DFT results

[r2SCAN+D3(BJ)] C28H24N2O4S4 (space group P-1, No. 2), at p = 0.5 GPa: longest distance from C to its first shell of neighbours = 1.482 Å, change in volume = -3.476 %